Task: estimate the r2SCAN+D3(BJ) result for ordered ZrTe₀.₇₅Se₁.₂₅ [Cm].
Answer: conventional cell volume 668.0 Å³, number of atoms in the cell 24 and volume per atom 27.83 Å³

Q: What does DFT (PBEsol) give for Sc₂InN₃ [Immm]?
A: The conventional cell volume (Z = 2) is 139.3 Å³.